Simulation summary

| compound | method | remark | Allen–Feldman (AF) thermal conductivity at T = 300 K [W/(m·K)] | thermal diffusivity at 300 K [mm²/s] |
|---|---|---|---|---|
| Si0.65Mg0.35O1.65 glass | r²SCAN+rVV10 | a learned potential made the glass; this method failed its lab check; its conductivities tend to be low | 0.992 | 0.492 |
| amorphous Al55Ge40Si5 oxide | r²SCAN+rVV10 | a learned potential made the glass; this method failed its lab check; its conductivities tend to be low | 0.988 | 0.420 |
| Li2O-GeO2 glass (molar ratio 30:70) | r²SCAN+rVV10 | a learned potential made the glass; this method failed its lab check; its conductivities tend to be low | 0.805 | 0.331 |
| Ge0.33S0.31Te0.29Se0.07 glass | r²SCAN+rVV10 | a learned potential made the glass; this method failed its lab check; its conductivities tend to be low | 0.146 | 0.116 |
| amorphous Hf90Al10 oxynitride with 45% N | r²SCAN+rVV10 | a learned potential made the glass; this method failed its lab check; its conductivities tend to be low | 0.788 | 0.324 |
| amorphous Ge28Se55Te17 | r²SCAN+rVV10 | a learned potential made the glass; this method failed its lab check; its conductivities tend to be low | 0.139 | 0.113 |
| Se0.41Ge0.32Sb0.27 glass | r²SCAN+rVV10 | a learned potential made the glass; this method failed its lab check; its conductivities tend to be low | 0.170 | 0.121 |
| amorphous Zr56Hf37La7 oxynitride with 35% N | r²SCAN+rVV10 | a learned potential made the glass; this method failed its lab check; its conductivities tend to be low | 0.845 | 0.357 |
| silicon-nitrogen-hydrogen glass (46 at.% Si, 40 at.% N and 14 at.% H, mass density 2.864 g cm⁻³) | r²SCAN+rVV10 | a learned potential made the glass; this method failed its lab check; its conductivities tend to be low | 1.13 | 0.538 |
| Si0.64Sr0.29Al0.07O1.68 glass | r²SCAN+rVV10 | a learned potential made the glass; this method failed its lab check; its conductivities tend to be low | 0.705 | 0.382 |
| amorphous Bi68Pb32 oxide | r²SCAN+rVV10 | a learned potential made the glass; the cells have voids; this method failed its lab check; its conductivities tend to be low | 0.370 | 0.211 |
| amorphous Ge46As17Te24Se13 | r²SCAN+rVV10 | a learned potential made the glass; this method failed its lab check; its conductivities tend to be low | 0.180 | 0.126 |
| zirconium magnesium strontium oxynitride glass (Mg/(Zr+Mg+Sr) = 0.12, Sr/(Zr+Mg+Sr) = 0.08, N/(N+O) = 0.06) | r²SCAN+rVV10 | a learned potential made the glass; this method failed its lab check; its conductivities tend to be low | 0.993 | 0.398 |
| In0.84Sn0.06Ga0.05Zn0.05O1.51 glass | r²SCAN+rVV10 | a learned potential made the glass; this method failed its lab check; its conductivities tend to be low | 0.800 | 0.320 |